DFT-r2SCAN predicts that the Y-Mn-Sn compound Y6MnSn2 in No. 189 has a shear modulus μ of 35.8 GPa, an elastic modulus (E) of 88.8 GPa, a Poisson's ratio ν of 0.24, a ρ of 5.32 g/cm^3, a bulk modulus under hydrostatic loading of 56.0 GPa and an elastic anisotropy (universal index) of 0.72. DFT-r2SCAN predicts that the V-Pt compound VPt7 in No. 139 has a ρλ along the worst axis of 13.8 ×10⁻¹⁶ Ω m² and a current spin polarization of 9 %. r2SCAN + SOC gives HgCd2O3 in Imm2 (remark: The undoped crystal's own electrons and holes change the coefficient by 10 μV/K or more up to 10²⁰ per cm³ at 300 K, up to 10²⁰ at 600 K and up to 10²¹ at 900 K, and the second set's often at heavier doping and lower temperature too. Those values, of which some even have their sign reversed, hang on the gap, and on giving electrons and holes the same relaxation time. r2SCAN usually makes a gap too narrow. HSE06 gives these bands a gap of 0.29 eV) an intrinsic Seebeck coefficient along the a axis at 300 K of -87 μV/K, an intrinsic Seebeck coefficient along the a axis at 600 K of -54 μV/K, an intrinsic Seebeck coefficient along the a axis at 900 K of -42 μV/K, an undoped b-axis Seebeck coefficient at 300 K of -102 μV/K, an undoped b-axis Seebeck coefficient at 600 K of -73 μV/K and an undoped b-axis Seebeck coefficient at 900 K of -63 μV/K. DFT-r2SCAN gives ZrTi2Ni4As4 (zirconium titanium nickel arsenide) in No. 6 a heat of formation of -0.79 eV atom⁻¹. r2SCAN with HSE06 band edges gives the silicon vacancy in La2SiO4Se in No. 57 (remark: further charges may be stable) a zero-phonon line for electron capture in charge state -3 of 2.79 eV, a lattice relaxation energy for electron capture by the -3 charge state of 0.88 eV, an average phonon energy ⟨ħω⟩ for electron trapping at a defect of charge -3 of 27 meV, a S (Huang–Rhys, lower bound) for e⁻ capture at q = -3 of 32.5, a classical barrier height Eb for radiationless electron capture at defect charge -3 of 1.03 eV and a peak emission energy Eem for electron capture at charge -3 (if radiative) of 1.91 eV. r2SCAN+rVV10 shifted to the HSE06 gap predicts that Rb2CuAs (rubidium copper arsenide) in No. 63 has a real part of the refractive index for E ∥ a at 589 nm of 2.56, a refractive index along the b axis at 589 nm of 3.04 and a refractive index at 589 nm for light polarized along c of 3.16. DFT-r2SCAN gives Cs2AgIrCl6 (cesium silver iridium chloride) in No. 225 a heat of formation of -1.35 eV atom⁻¹. DFT-r2SCAN gives NaAgN2O4 in No. 43 a vibrational frequency with the highest IR intensity of 1248 1/cm, an intensity of the strongest IR band of 1290 km/mol, an IR intensity summed over all modes of 2704 km/mol and a maximum polar-mode LO frequency ωLO of 1380 1/cm. r2SCAN+rVV10 predicts that In3ZrSe6 (indium zirconium selenide) in No. 11 has an average Bader volume of In of 21.1 Å3, an average Bader volume of Zr of 13.8 Å3 and an average Bader volume of Se of 30.9 Å3. DFT-r2SCAN gives NaPmCr2O8 (sodium promethium chromium oxide) in No. 119 (remark: 4f levels left out) an E above hull of 0.0 meV/atom and a ρ of 4.00 g/cm^3. DFT-r2SCAN gives Ti2Ni9Pt in P4/mmm a calculated bandgap energy of 0.00 eV. r2SCAN+rVV10 with HSE06 band edges predicts that P-3m1 ZrSe2(0001)/P-6m2 GaSe(0001) has an Ev(film) - Ev(substrate) of -0.34 eV and an Ec(film) - Ec(substrate) of -1.27 eV.